SrBiCdFeO6 (P21) by r²SCAN+U -> cell volume 254.0 Å³, number of formula units Z 2
ZnSnAsSb (R3m) by PET-OMat-S (machine-learned potential) -> unit cell volume (hexagonal axes, 12 atoms) 353.2 Å³